Calculated properties

Task: estimate the MACE-MPA-0+D3(BJ) (machine-learned potential) result for GaYN2 (#164).
Answer: unit-cell volume 113.8 Å³ and number of formula units Z 2

Task: estimate the DFT-r2SCAN result for Ti2B2N (#166).
Answer: unit-cell volume (hexagonal axes) 134.1 Å³ and number of atoms in the cell 15

Q: What does DFT-r2SCAN give for Cd6SnO8 (#225)?
A: The unit-cell volume (Z = 4) is 822.6 Å³.

Task: estimate the SevenNet-0 (machine-learned potential) result for TiNb3Ru4 (#123).
Answer: unit-cell volume 126.4 Å³ and number of formula units Z 1

Task: estimate the r2SCAN+rVV10 result for GaSn2Bi (#122).
Answer: unit-cell volume 532.3 Å³ and number of atoms in the cell 16

Task: estimate the DFT (LDA) result for CaIn2Te4 (#87).
Answer: unit-cell volume 467.3 Å³ and number of atoms in the cell 14

Task: estimate the DFT-r2SCAN result for CrN (chromium(III) nitride) (#223).
Answer: unit-cell volume 158.8 Å³, number of atoms in the cell 12 and volume per atom 13.23 Å³

Task: estimate the PET-OMAD-S (machine-learned potential) result for Zn2SeO (#115).
Answer: unit-cell volume 65.56 Å³, number of atoms in the cell 4 and volume per atom 16.39 Å³

Task: estimate the MACE-MPA-0 (machine-learned potential) result for HfAlCN (#156).
Answer: unit-cell volume 90.75 Å³ and number of atoms in the cell 8

Task: estimate the DFT (LDA) result for HgZn3Te4 (#160).
Answer: unit-cell volume (hexagonal axes) 694.0 Å³, number of formula units Z 3 and volume per atom 28.92 Å³

Q: What does DFT-r2SCAN give for RuNb7Si8O32 (#121)?
A: The unit-cell volume (Z = 2) is 1025 Å³ and the volume per atom is 10.68 Å³.

Task: estimate the DFT-PBEsol result for CsSnPBr6 (#149).
Answer: unit-cell volume 353.3 Å³, number of atoms in the cell 9 and volume per atom 39.25 Å³

Q: What does r2SCAN+rVV10 give for K3CuSe2 (#167)?
A: The unit-cell volume (hexagonal axes, Z = 6) is 1191 Å³.

Q: What does MACE-MPA-0 (machine-learned potential) give for PdCo2 (#187)?
A: The unit-cell volume (Z = 4) is 151.4 Å³.

Task: estimate the DFT-PBEsol result for Y2SiGeO7 (Cm).
Answer: unit-cell volume 296.3 Å³ and number of atoms in the cell 22

Q: What does DFT-PBEsol give for EuGaGe (#194)?
A: The unit-cell volume (Z = 4) is 261.9 Å³ and the volume per atom is 21.83 Å³.

Q: What does PET-MAD-S 1.6 (machine-learned potential) give for ordered Hg0.5Zn0.5S (#33)?
A: The unit-cell volume (16 atoms) is 361.5 Å³ and the volume per atom is 22.59 Å³.

Q: What does DFT-r2SCAN give for TiN (titanium(III) nitride)?
A: The unit-cell volume is 76.27 Å³ and the number of formula units Z is 4.

Task: estimate the revPBE result for KLaTe2 (#166).
Answer: unit-cell volume (hexagonal axes) 493.6 Å³ and number of atoms in the cell 12

Q: What does r2SCAN+U give for FeTi6SbO16 (Pmmm)?
A: The unit-cell volume (Z = 1) is 254.6 Å³ and the volume per atom is 10.61 Å³.

Q: What does r2SCAN+rVV10 give for La2AlSe5 (#1)?
A: The unit-cell volume is 850.2 Å³, the number of formula units Z is 4 and the volume per atom is 26.57 Å³.

Task: estimate the DFT-PBEsol result for Nb2CSi (Pmn21).
Answer: unit-cell volume (Z = 2) 111.4 Å³

Q: What does DFT-r2SCAN give for BiAlO4 (#109)?
A: The unit-cell volume is 269.8 Å³ and the number of formula units Z is 4.

Task: estimate the optPBE-vdW result for La2Ir3CuGa4 (#115).
Answer: unit-cell volume (Z = 1) 194.1 Å³